Simulation summary

1. ThCo$_{3}$Ni$_{2}$ [P6/mmm]: r²SCAN unit cell volume (Z = 1) 84.12 Å³